First-principles data

Cu2ZnTiS4 (Pmn21) / CAM-B3LYP / calculated smallest direct gap 4.801 eV